Calculated properties

Cd3SeS2 (Fdd2)
functional: r²SCAN+rVV10
bulk modulus divided by modulus of rigidity: 3.86
longitudinal acoustic velocity: 3.98 km s⁻¹
speed of sound (transverse waves): 1.75 km s⁻¹
average acoustic velocity: 1.97 km s⁻¹
Debye temp.: 198 K
lower limit of lattice thermal conductivity: 0.47 W/(m·K)

CoTi$_3$Sn$_2$(PO$_4$)$_6$ (P1)
functional: r²SCAN+U
bulk modulus divided by modulus of rigidity: 1.17
longitudinal acoustic velocity: 5.51 km s⁻¹
speed of sound (transverse waves): 3.48 km s⁻¹
average acoustic velocity: 3.83 km s⁻¹
Debye temp.: 485 K
lower limit of lattice thermal conductivity: 1.3 W/(m·K)

Y$_2$Ru$_3$Pd (R-3m)
functional: r2SCAN meta-GGA
remark: metallic, and in good metals electrons carry most of the heat
bulk modulus divided by modulus of rigidity: 2.97
longitudinal acoustic velocity: 5.13 km s⁻¹
speed of sound (transverse waves): 2.48 km s⁻¹
average acoustic velocity: 2.78 km s⁻¹
Debye temp.: 317 K
lower limit of lattice thermal conductivity: 0.82 W/(m·K)

Y$_3$PdCu$_2$ (Cmmm)
functional: r2SCAN meta-GGA
remark: metallic, and in good metals electrons carry most of the heat
bulk modulus divided by modulus of rigidity: 2.35
longitudinal acoustic velocity: 4.39 km s⁻¹
speed of sound (transverse waves): 2.29 km s⁻¹
average acoustic velocity: 2.56 km s⁻¹
Debye temp.: 276 K
lower limit of lattice thermal conductivity: 0.66 W/(m·K)

CaNiIn$_5$ (P4/mmm)
functional: r2SCAN meta-GGA
remark: metallic, and in good metals electrons carry most of the heat
bulk modulus divided by modulus of rigidity: 2.11
longitudinal acoustic velocity: 3.67 km s⁻¹
speed of sound (transverse waves): 1.98 km s⁻¹
average acoustic velocity: 2.21 km s⁻¹
Debye temp.: 233 K
lower limit of lattice thermal conductivity: 0.53 W/(m·K)

Ni(NH$_3$)$_2$Br$_2$ (C2/m)
functional: r²SCAN+U+rVV10
bulk modulus divided by modulus of rigidity: 1.94
longitudinal acoustic velocity: 3.44 km s⁻¹
speed of sound (transverse waves): 1.90 km s⁻¹
average acoustic velocity: 2.12 km s⁻¹
Debye temp.: 277 K
lower limit of lattice thermal conductivity: 0.78 W/(m·K)

YMg11Cu (C2/m)
functional: r2SCAN meta-GGA
remark: metallic, and in good metals electrons carry most of the heat
bulk modulus divided by modulus of rigidity: 1.39
longitudinal acoustic velocity: 6.03 km s⁻¹
speed of sound (transverse waves): 3.65 km s⁻¹
average acoustic velocity: 4.03 km s⁻¹
Debye temp.: 428 K
lower limit of lattice thermal conductivity: 0.94 W/(m·K)

lanthanum diselenide (P4/nmm)
functional: r²SCAN+rVV10
remark: metallic, and in good metals electrons carry most of the heat
bulk modulus divided by modulus of rigidity: 2.11
longitudinal acoustic velocity: 4.39 km s⁻¹
speed of sound (transverse waves): 2.36 km s⁻¹
average acoustic velocity: 2.64 km s⁻¹
Debye temp.: 267 K
lower limit of lattice thermal conductivity: 0.58 W/(m·K)

BaMg$_2$IrZn (P4/mmm)
functional: r2SCAN meta-GGA
remark: metallic, and in good metals electrons carry most of the heat
bulk modulus divided by modulus of rigidity: 2.74
longitudinal acoustic velocity: 3.81 km s⁻¹
speed of sound (transverse waves): 1.89 km s⁻¹
average acoustic velocity: 2.12 km s⁻¹
Debye temp.: 215 K
lower limit of lattice thermal conductivity: 0.49 W/(m·K)

BaCr(PO$_4$)$_2$ (C2/m)
functional: r²SCAN+U
bulk modulus divided by modulus of rigidity: 1.58
longitudinal acoustic velocity: 5.86 km s⁻¹
speed of sound (transverse waves): 3.43 km s⁻¹
average acoustic velocity: 3.80 km s⁻¹
Debye temp.: 479 K
lower limit of lattice thermal conductivity: 1.3 W/(m·K)

V$_2$Mn$_3$Al (Cmmm)
functional: r2SCAN meta-GGA
remark: metallic, and in good metals electrons carry most of the heat
bulk modulus divided by modulus of rigidity: 1.20
longitudinal acoustic velocity: 6.02 km s⁻¹
speed of sound (transverse waves): 3.78 km s⁻¹
average acoustic velocity: 4.17 km s⁻¹
Debye temp.: 518 K
lower limit of lattice thermal conductivity: 1.3 W/(m·K)

Ca$_3$FeAlZr$_2$SiO$_{12}$ (I-42d)
functional: r²SCAN+U
bulk modulus divided by modulus of rigidity: 1.89
longitudinal acoustic velocity: 7.44 km s⁻¹
speed of sound (transverse waves): 4.14 km s⁻¹
average acoustic velocity: 4.61 km s⁻¹
Debye temp.: 594 K
lower limit of lattice thermal conductivity: 1.6 W/(m·K)